According to r2SCAN meta-GGA, In₃AlN₄ (R3̄m) has a conventional cell volume (hexagonal axes) of 276.5 Å³ and a number of atoms in the cell of 24.